{"formula": "NaGaSn2F8", "sg": "P-1", "xc": "r2SCAN shifted to the HSE06 gap", "refractive index extrapolated to infinite wavelength": 1.68, "ion-clamped dielectric constant": 2.81, "refractive index at 589 nm": 1.72, "static electronic birefringence": 0.164, "birefringence value (Δn) at λ = 589 nm": 0.209, "Abbe number (νd)": 21}
{"formula": "Zr2Rh2Ag", "sg": "P4/mbm", "xc": "r2SCAN", "principal EFG component Vzz at the Ag site [×10²¹ V/m²]": 12.8, "asymmetry parameter η of the Ag EFG tensor": 0.00}
{"formula": "C15H15N3S", "sg": "P-1", "xc": "r2SCAN+rVV10", "occupation n_3p per S atom": 4.4, "band center ε_3p − E_VBM of occupied S states [eV]": -1.30}
{"formula": "ScAs3S6", "sg": "P21/m", "xc": "r2SCAN+rVV10", "energy above the hull (EAH) [meV per atom]": 63, "atomization energy per atom [eV atom⁻¹]": 3.81, "theoretical density [g/cm^3]": 3.57}
{"formula": "TiB2(0001) (P6/mmm)/Fe4N(111) (Pm-3m) interface", "xc": "r2SCAN+rVV10", "ideal work of separation (W_sep) [J/m²]": 5.65, "shortest distance across the interface [Å]": 2.09, "Φ(TiB2) − Φ(Fe4N) [eV]": -0.81}
{"formula": "Cs2KHgCl5", "sg": "Cmc21", "xc": "r2SCAN+rVV10", "calculated band gap Eg [eV]": 2.61}
{"formula": "TiMoC2", "sg": "R-3m", "xc": "r2SCAN", "shear modulus [GPa]": 219, "elastic modulus [GPa]": 531, "Poisson's ratio σ": 0.21, "theoretical density [g/cm^3]": 6.85, "modulus of hydrostatic compression [GPa]": 310, "universal anisotropy index A^U": 0.11}
{"formula": "Ca2MgBi2", "sg": "Cmc21", "xc": "r2SCAN+SOC", "remark": "The undoped crystal's own electrons and holes change the coefficient by 10 μV/K or more up to 10¹⁸ per cm³ at 300 K, up to 10¹⁹ at 600 K and up to 10¹⁹ at 900 K, and the second set's often at heavier doping and lower temperature too. Those values, of which some even have their sign reversed, hang on the gap, and on giving electrons and holes the same relaxation time. r2SCAN usually makes a gap too narrow. HSE06 gives these bands a gap of 0.20 eV", "intrinsic a-axis conductivity per unit relaxation time (σa/τ) at T = 300 K [×10¹⁸ per Ω m s]": 0.063, "intrinsic a-axis conductivity per unit relaxation time (σa/τ) at T = 600 K [×10¹⁸ per Ω m s]": 0.76, "intrinsic a-axis conductivity per unit relaxation time (σa/τ) at T = 900 K [×10¹⁸ per Ω m s]": 2.3, "undoped electrical conductivity over relaxation time along the b axis at 300 K [×10¹⁸ per Ω m s]": 0.037, "undoped electrical conductivity over relaxation time along the b axis at 600 K [×10¹⁸ per Ω m s]": 0.37, "undoped electrical conductivity over relaxation time along the b axis at 900 K [×10¹⁸ per Ω m s]": 1.0}